DFT results

Task: estimate the r²SCAN+rVV10 shifted to the HSE06 gap result for CsLiCeBr₆ [P3̄1c].
Answer: static refractive index n(0) 1.80, high-frequency dielectric constant 3.26, RI at 589 nm 1.92, Δn (long-wavelength limit) 0.028, birefringence at a wavelength of 589 nm 0.048 and direct absorption onset at α = 1 μm⁻¹ 2.84 eV

Task: estimate the r²SCAN shifted to the HSE06 gap result for Nb3Sb(PO4)6 [Pc].
Answer: refractive index at 589 nm at 3° to the c axis 1.94, index of refraction for b-polarized light (589 nm) 1.95 and refractive index at 589 nm nearly normal to the bc plane 1.96

Q: What does HSE06 give for Ca₃Y₃AgS₈ [R3̄m]?
A: The calculated minimum vertical gap between the valence and conduction bands is 1.29 eV and the calculated fundamental gap including spin–orbit effects is 1.09 eV.

Task: estimate the MACE-MPA-0 (machine-learned potential) result for VPtAl [P6₃/mmc].
Answer: VRH shear modulus G 35.94 GPa, polycrystalline Young's modulus (Hill) 100.1 GPa, elastic modulus C11 257.1 GPa, elastic modulus C12 166.3 GPa, elastic modulus C13 81.61 GPa and elastic modulus C33 243.6 GPa

Q: What does r²SCAN with HSE06 band edges give for an yttrium-on-tantalum antisite (YTa) in T-yttrium tantalate (remark: further charges may be stable)?
A: The transition level ε(0/−1) measured from the VBM is 1.17 eV, the transition level ε(0/−1) measured down from the CBM is 4.88 eV, the transition level ε(−1/−2) measured from the VBM is 1.22 eV and the transition level ε(−1/−2) measured down from the CBM is 4.83 eV.

Q: What does an optimally tuned hybrid with spin-orbit coupling give for β-ruthenium tetraphosphide (at the r²SCAN equilibrium geometry)?
A: The calculated minimum vertical gap between the valence and conduction bands is 1.85 eV.
Experimentally, RuP4 (P-1) has a band gap of 0.64 eV (h, triclinic, powder, 400 to 550 K, thermal gap, twice the resistivity activation energy, resistivity vs temperature).

Q: What does r²SCAN+SOC give for substitutional arsenic on the tin site (AsSn) (site 2 of 4) in Au₅GaSn₄ [P1] (on 1 of 12 sublattice sites) (remark: doubtful: it includes the strain energy of another functional's geometry)?
A: The energy of substitution is 0.57 eV.

Q: What does r²SCAN give for Y₂GaSe [R3̄m]?
A: The calculated E_gap is 0.00 eV.

Q: What does r²SCAN give for Sc₄FeIn₃ [P4/mmm]?
A: The shear elastic modulus is 32.9 GPa, the modulus of elasticity is 86.0 GPa, the Poisson's ratio is 0.31, the ρ is 5.77 g/cc, the bulk modulus −V(∂P/∂V) is 74.1 GPa and the universal elastic anisotropy (A_U) is 1.4.

Q: What does r²SCAN+SOC give for RbCu₂VS₄ [Ama2] (remark: The undoped crystal's own electrons and holes change the coefficient by 10 μV/K or more up to 10¹⁸ per cm³ at 900 K, and the second set's often at heavier doping and lower temperature too. Those values hang on the gap, and on giving electrons and holes the same relaxation time. r2SCAN usually makes a gap too narrow)?
A: The intrinsic Seebeck coefficient at 600 K is 605 μV K⁻¹ and the intrinsic Seebeck coefficient at 900 K is 467 μV K⁻¹.

Task: estimate the r²SCAN result for Pt₂GaGe [P2₁/m].
Answer: intraband plasma frequency 3.92 eV, root-mean-square Fermi velocity 7.42 ×10⁵ m/s, ρ_0 × λ 25.8 ×10⁻¹⁶ Ω m², ħω_p,min 2.67 eV, largest intraband plasma frequency 5.48 eV and ρλ along the most favorable axis 14.2 ×10⁻¹⁶ Ω m²

Task: estimate the r²SCAN+rVV10 result for Ba5Bi2OSe [P4/mmm].
Answer: shear elastic modulus 21.6 GPa, modulus of elasticity 54.0 GPa, Poisson's ratio 0.25, ρ 5.91 g/cc, bulk modulus −V(∂P/∂V) 36.5 GPa and universal elastic anisotropy (A_U) 0.15

Task: estimate the r²SCAN+U result for Ca₂CoTaO₆ [P2₁/m].
Answer: incompressibility 172 GPa

Task: estimate the HSE06 result for TbS₂ (terbium disulfide) [P2₁/c].
Answer: undoped conductivity σ divided by scattering time τ at 600 K 0.00030 ×10¹⁸ per Ω m s and undoped conductivity σ divided by scattering time τ at 900 K 0.016 ×10¹⁸ per Ω m s

Task: estimate the r²SCAN shifted to the HSE06 gap result for Zr₂(PO₄)₂(SO₄) (zirconium phosphate sulfate) [Pc].
Answer: static refractive index n(0) 1.66, high-frequency dielectric constant 2.75, RI at 589 nm 1.68, Δn (long-wavelength limit) 0.004, birefringence at a wavelength of 589 nm 0.005 and V_d 46

Task: estimate the HSE06 result for substitutional fluorine on the sulfur site (FS) in Bi₄Cu₄S₉ [Pnma] (on the 4c site with fractional coordinates (0.03, 0.25, 0.88)).
Answer: transition level ε(+1/−1) measured from the VBM 1.01 eV and transition level ε(+1/−1) measured down from the CBM 0.53 eV

Q: What does r²SCAN+D3(BJ) give for RbScGeCl₆ [P312]?
A: The ⟨ε_∞⟩ is 3.111, the n_avg (long-wavelength limit, mean over directions) is 1.764 and the refractive index difference n_e − n_o is -0.223.

Q: What does r²SCAN with HSE06 band edges give for interstitial oxygen (Oᵢ) in Y₃ScO₆ [Ia3̄] (under the most favorable growth conditions for the defect)?
A: The formation energy in the +2 charge state with the Fermi level at the valence band maximum is 2.31 eV, the formation energy in the +1 charge state with the Fermi level at the valence band maximum is 2.00 eV, the formation energy in the 0 charge state with the Fermi level at the valence band maximum is 1.93 eV, the formation energy in the -1 charge state with the Fermi level at the valence band maximum is 3.90 eV and the formation energy in the -2 charge state with the Fermi level at the valence band maximum is 5.64 eV.

Task: estimate the r²SCAN with HSE06 band edges result for F on O's site in α-quartz SiO2 [P3221].
Answer: transition level ε(+1/−1) measured from the VBM 5.22 eV and transition level ε(+1/−1) measured down from the CBM 2.56 eV

Q: What does r²SCAN give for Y5PtIn4 [P4/mmm]?
A: The net magnetization is 0.02 Bohr magnetons per atom.

Task: estimate the DSH result for In₂Sb₂S₃Se₃ [R3m] ((0001) biaxial strain, ε = -2%).
Answer: calculated E_gap 1.31 eV

Q: What does r²SCAN give for Ru₃ZnGaAl [P4mm]?
A: The incompressibility is 213 GPa.

Q: What does r²SCAN give for Pb₃Cd₂O₈ [C2/m]?
A: The density-of-states mass of conduction electrons is 0.19 mₑ, the N_C (300 K) is 2.1e+18 cm^-3, the energy difference between the first and second conduction bands is 3.33 eV, the effective mass (holes) is 2.2 mₑ, the DOS effective mass m*_DOS (holes) is 4.2 mₑ and the effective DOS N_v (T = 300 K) is 2.2e+20 cm^-3.

Task: estimate the r²SCAN+rVV10 with HSE06 band edges result for S on Cd's site in Cd4SeS3 [R3m] (site 3a at 0 0 0.5) (remark: further charges may be stable).
Answer: ZPL (e⁻ capture at q = +1) 1.32 eV, structural relaxation energy after a defect of charge +1 captures an electron 0.53 eV, mean phonon energy ħω for electron capture at q = +1 19 meV, lower bound on the Huang–Rhys factor S for electron capture in charge state +1 27.6, configuration-coordinate crossing-point barrier for electron capture by the +1 charge state 0.29 eV and peak photon energy emitted if electron capture by the +1 charge state is radiative 0.79 eV